formula, theory, remark, lattice vibrational entropy at 300 K [k_B per atom], vibrational zero-point energy [meV per atom]
Al2O3-MgO-La2O3 glass (molar ratio 56.5:38.7:4.8), r²SCAN+rVV10, a learned potential made the glass, 1.74, 85.0